Calculated properties

1. Ga₄AlAsSb₄ (R3m): DFT-r2SCAN lowest optical phonon frequency at Γ (imaginary shown as negative) 36.05 cm^-1, directionally averaged lattice thermal conductivity κ_L at 300 K 20.25 W/m·K, phonon thermal conductivity perpendicular to the c-axis at 300 K 22.18 W/m·K, average lattice thermal conductivity of the isotopically pure crystal at 300 K 20.64 W/m·K